DFT results

We ran r2SCAN on Sr(PF$_{6}$)F (space group P$\bar{1}$, No. 2) and found that its atomic volume is 13.0 Å^3/atom.

When ThFeAsN (space group P4/nmm) is calculated with r2SCAN, the atomic volume is 18.1 Å^3/atom.

When Ni$_{2}$Cu$_{8}$Zn (space group C2/m, No. 12) is calculated with r2SCAN, the atomic volume is 11.3 Å^3/atom.

We ran r²SCAN+U on Ba$_{3}$La$_{2}$Cr$_{2}$Ti$_{3}$O$_{15}$ (space group Cmmm, No. 65) and found that its atomic volume is 12.3 Å^3/atom.

When LiNiO2 (space group C2/m) is calculated with r2SCAN, the atomic volume is 8.3 Å^3/atom.

When BaRhBiSb (space group P4/nmm) is calculated with r²SCAN+rVV10, the atomic volume is 29.7 Å^3/atom.

We ran MACE-MPA-0 (machine-learned potential) on Sc$_{2}$S$_{2}$Te (space group Immm, No. 71) and found that its atomic volume is 25.4 Å^3/atom.

We ran r²SCAN+U on langasite-type Ba$_{3}$Co$_{3}$(TeO$_{6}$)(PO$_{4}$)$_{2}$ and found that its atomic volume is 14.5 Å^3/atom.

When La$_{8}$RhGe$_{5}$ (space group I$\bar{4}$, No. 82) is calculated with r2SCAN, the atomic volume is 29.1 Å^3/atom.

We ran HSE06 on CuAuSn (space group I4mm, No. 107) and found that its atomic volume is 18.1 Å^3/atom.

When BeZn$_{3}$Te$_{4}$ (space group P$\bar{4}$3m, No. 215) (-0.75% biaxial strain in the (111) plane) is calculated with SevenNet-l3i5 (machine-learned potential), the atomic volume is 27.7 Å^3/atom.

When Ba6CuAg (space group P-31c) is calculated with r2SCAN, the atomic volume is 53.9 Å^3/atom.

We ran PBEsol on In$_{2}$AlP$_{3}$ (space group P$\bar{3}$m1, No. 164) (-3% biaxial strain in the (0001) plane) and found that its atomic volume is 18.3 Å^3/atom.

We ran MACE-MPA-0 (machine-learned potential) on Cd2Zn2Se3Te (space group C2) and found that its atomic volume is 28.2 Å^3/atom.

We ran BEEF-vdW on 2H-tungsten ditelluride and found that its atomic volume is 27.0 Å^3/atom.

We ran r2SCAN on Mg$_{3}$Pd$_{4}$In$_{2}$ (space group P$\bar{3}$m1, No. 164) and found that its atomic volume is 17.0 Å^3/atom.